crystal & space group & theory & frequency ω of the strongest infrared-active mode [cm⁻¹] & I$_{IR}$ of the strongest band [km/mol] & total infrared intensity [km/mol] & highest infrared-active longitudinal optical mode frequency [cm⁻¹] \\
\hline
In$_{3}$AsP$_{2}$ & Cc, no. 9 & r²SCAN+rVV10 and r²SCAN & 299 & 441 & 2094 & 340 \\